Simulation summary

Within MACE-MPA-0 (machine-learned potential), NiCdInZn in P4mm is found to have a unit cell volume of 69.23 Å³ and a number of atoms in the cell of 4. Within PET-MAD-S 1.6 (machine-learned potential), L12 Pd3Sn is found to have a unit cell volume (Z = 1) of 64.22 Å³. NaIO3 in R3c was studied in DFT (r2SCAN), where its unit cell volume (hexagonal axes, 30 atoms) equals 467.7 Å³. Within DFT-PBE, Sc4GaN5 in R-3m is found to have a unit cell volume (hexagonal axes, 30 atoms) of 334.2 Å³.